First-principles data

Q: What does r²SCAN give for WSi₃C₄ (Amm2)?
A: The unit-cell volume is 177.9 Å³ and the number of formula units Z is 2.

Q: What does LDA give for WReS₂Se₂ (P6̄m2)?
A: The unit-cell volume is 110.1 Å³ and the number of formula units Z is 1.

Task: estimate the MS0 result for half-Heusler DyPtSb.
Answer: unit-cell volume (Z = 4) 279.7 Å³

Q: What does r2SCAN+rVV10 give for LiRaBr3 (I4/mcm)?
A: The unit-cell volume (Z = 4) is 570.4 Å³ and the volume per atom is 28.52 Å³.

Q: What does PBE give for KLiH₂O₂ (Pm)?
A: The unit-cell volume is 80.56 Å³, the number of formula units Z is 1 and the volume per atom is 13.43 Å³.

Q: What does r²SCAN give for CoNi2Al3 (P4/mmm)?
A: The unit-cell volume (6 atoms) is 69.37 Å³.

Task: estimate the r2SCAN+D3(BJ) result for CaAgSeCl (R-3m).
Answer: unit-cell volume (hexagonal axes, 24 atoms) 579.8 Å³

Q: What does PBE give for Tl2MgF4 (I4/mmm)?
A: The unit-cell volume is 244.0 Å³, the number of atoms in the cell is 14 and the volume per atom is 17.43 Å³.

Q: What does PBE+D3(BJ) give for In₄Se₃S (P3m1)?
A: The unit-cell volume is 225.8 Å³ and the number of atoms in the cell is 8.

Task: estimate the r²SCAN result for FrLuF₄ (C2/c).
Answer: unit-cell volume 531.6 Å³ and number of atoms in the cell 24

Task: estimate the HSEsol result for Rh5Pt (Cmmm).
Answer: unit-cell volume (Z = 2) 161.3 Å³ and volume per atom 13.44 Å³

Task: estimate the PET-OMat-S (machine-learned potential) result for InGaAlN₃ (P3m1).
Answer: unit-cell volume 76.51 Å³ and number of formula units Z 1

Task: estimate the MACE-MPA-0 (machine-learned potential) result for Zr₃AlC₂ MAX phase.
Answer: unit-cell volume (Z = 2) 191.4 Å³

Q: What does PBEsol give for Ba₅Sb₂OSe (P4/mmm)?
A: The unit-cell volume (9 atoms) is 322.2 Å³.

Task: estimate the PBEsol result for cubic perovskite NaMgF₃.
Answer: unit-cell volume (Z = 1) 59.65 Å³

Task: estimate the rigid-ion Morse (force field) result for ZrGeSi₄O₁₂ (C2).
Answer: unit-cell volume 500.1 Å³, number of formula units Z 2 and volume per atom 13.89 Å³

Task: estimate the PBE+D3(BJ) result for BaI₂ (P3̄m1).
Answer: unit-cell volume 150.4 Å³ and number of atoms in the cell 3

Q: What does PET-OMAD-S (machine-learned potential) give for CdHg3MgSe5 (Imm2)?
A: The unit-cell volume is 562.1 Å³ and the number of atoms in the cell is 20.

Task: estimate the r2SCAN+rVV10 result for Pd₃In (Immm).
Answer: unit-cell volume 126.1 Å³ and number of atoms in the cell 8

Task: estimate the r2SCAN+rVV10 result for KNbO₂F (P4/mmm).
Answer: unit-cell volume 67.60 Å³, number of formula units Z 1 and volume per atom 13.52 Å³

Task: estimate the CHGNet 0.3.0 (machine-learned potential) result for NiGe (C2/m).
Answer: unit-cell volume (16 atoms) 220.1 Å³

Task: estimate the HISS result for YPo (Fm3̄m).
Answer: unit-cell volume 250.8 Å³, number of formula units Z 4 and volume per atom 31.35 Å³

Q: What does r²SCAN give for B₂As (C2/m)?
A: The unit-cell volume (Z = 12) is 472.7 Å³ and the volume per atom is 13.13 Å³.

Task: estimate the r²SCAN result for NbPtIn (P-62m).
Answer: unit-cell volume 161.0 Å³ and number of atoms in the cell 9